First-principles data

SrAg4Al9 (No. 140) was studied in r2SCAN, where its energy above hull equals 37 meV/atom, its cohesive energy equals 3.36 eV/atom, its states at Fermi level equals 0.40 per eV per atom, its unenhanced Sommerfeld coefficient equals 13.2 mJ/(mol K²) and its density equals 4.89 g/cm³. Within r2SCAN, Ti3PdN (Pm-3m) is found to have an energy above hull of 15 meV/atom, a cohesive energy of 5.70 eV/atom, a states at Fermi level of 0.43 per eV per atom, an unenhanced Sommerfeld coefficient of 5.05 mJ/(mol K²) and a density of 6.40 g/cm³. Ti10Ge7 (No. 162) was studied in r2SCAN, where its energy above hull equals 5 meV/atom, its cohesive energy equals 5.09 eV/atom, its states at Fermi level equals 0.52 per eV per atom, its unenhanced Sommerfeld coefficient equals 20.6 mJ/(mol K²) and its density equals 6.05 g/cm³. Li2FePd3O8 (No. 166) was studied in r2SCAN, where its energy above hull equals 33 meV/atom, its cohesive energy equals 4.16 eV/atom, its states at Fermi level equals 0.18 per eV per atom, its unenhanced Sommerfeld coefficient equals 6.0 mJ/(mol K²) and its density equals 5.54 g/cm³. La2PdAg3Sn4 (P-4m2) was studied in r2SCAN, where its energy above hull equals 60 meV/atom, its cohesive energy equals 3.89 eV/atom, its states at Fermi level equals 0.43 per eV per atom, its unenhanced Sommerfeld coefficient equals 10.1 mJ/(mol K²), its density equals 8.11 g/cm³ and its formation energy with spin-orbit coupling equals -0.529 eV/atom. Sr2C2At (C2/c) was studied in r2SCAN+rVV10, where its energy above hull equals 0.0 meV/atom, its states at Fermi level equals 0.52 per eV per atom, its unenhanced Sommerfeld coefficient equals 6.10 mJ/(mol K²), its density equals 5.14 g/cm³ and its formation energy with spin-orbit coupling equals -0.592 eV/atom. Within r2SCAN, Mg2Ir3PtSi4 (No. 115) is found to have an energy above hull of 67 meV/atom, a cohesive energy of 5.62 eV/atom, a states at Fermi level of 0.34 per eV per atom, an unenhanced Sommerfeld coefficient of 8.1 mJ/(mol K²), a density of 9.80 g/cm³ and a formation energy with spin-orbit coupling of -0.689 eV/atom. Sc5ZrIr6 (Immm) was studied in r2SCAN, where its energy above hull equals 16 meV/atom, its cohesive energy equals 6.79 eV/atom, its states at Fermi level equals 0.53 per eV per atom, its unenhanced Sommerfeld coefficient equals 14.9 mJ/(mol K²), its density equals 12.06 g/cm³ and its formation energy with spin-orbit coupling equals -1.063 eV/atom. Within r2SCAN, Ba2MgAu (No. 123) is found to have an energy above hull of 69 meV/atom, a cohesive energy of 2.69 eV/atom, a states at Fermi level of 1.09 per eV per atom, an unenhanced Sommerfeld coefficient of 10.28 mJ/(mol K²), a density of 5.65 g/cm³ and a formation energy with spin-orbit coupling of -0.388 eV/atom. Within r2SCAN, Ba3Mg9Zn2 (No. 71) is found to have an energy above hull of 92 meV/atom, a cohesive energy of 1.77 eV/atom, a states at Fermi level of 0.61 per eV per atom, an unenhanced Sommerfeld coefficient of 20.2 mJ/(mol K²) and a density of 3.01 g/cm³. Cu2PtGa (No. 123) was studied in r2SCAN, where its energy above hull equals 19 meV/atom, its cohesive energy equals 4.41 eV/atom, its states at Fermi level equals 0.42 per eV per atom, its unenhanced Sommerfeld coefficient equals 3.92 mJ/(mol K²), its density equals 12.38 g/cm³ and its formation energy with spin-orbit coupling equals -0.321 eV/atom. Y3Co2 (Cmmm) was studied in r2SCAN, where its energy above hull equals 42 meV/atom, its cohesive energy equals 4.41 eV/atom, its states at Fermi level equals 0.46 per eV per atom, its unenhanced Sommerfeld coefficient equals 5.40 mJ/(mol K²) and its density equals 5.44 g/cm³. In the lab, Y3Co2 (Pnnm) shows a density of 5.58 g/cm³ (single crystal, X-ray density, X-ray diffraction). Within r2SCAN, Pd6Cu5As (No. 71) is found to have an energy above hull of 0.0 meV/atom, a cohesive energy of 4.12 eV/atom, a states at Fermi level of 0.29 per eV per atom, an unenhanced Sommerfeld coefficient of 8.2 mJ/(mol K²) and a density of 10.56 g/cm³. Cu2Fe3PdO8 (No. 166) was studied in r2SCAN+U, where its energy above hull equals 101 meV/atom, its states at Fermi level equals 0.32 per eV per atom, its unenhanced Sommerfeld coefficient equals 10.5 mJ/(mol K²) and its density equals 5.75 g/cm³. Within r2SCAN, NiPdGa (No. 62) is found to have an energy above hull of 43 meV/atom, a cohesive energy of 4.31 eV/atom, a states at Fermi level of 0.51 per eV per atom, an unenhanced Sommerfeld coefficient of 3.57 mJ/(mol K²) and a density of 9.91 g/cm³. YAl2Ge (P4/mmm) was studied in r2SCAN, where its energy above hull equals 133 meV/atom, its cohesive energy equals 4.21 eV/atom, its states at Fermi level equals 0.33 per eV per atom, its unenhanced Sommerfeld coefficient equals 3.16 mJ/(mol K²) and its density equals 4.61 g/cm³.